Crystal  Symmetry  Functional  States at the Fermi level [per eV per atom]
V$_5$W$_5$Si$_6$  Cm  r2SCAN  0.63
CsBaMn2I8  P-3  r2SCAN+U+rVV10  0.57
MgMn$_4$S$_8$  R-3m  r2SCAN  0.082
ZrMo$_2$Fe$_9$  R-3m  r2SCAN  0.55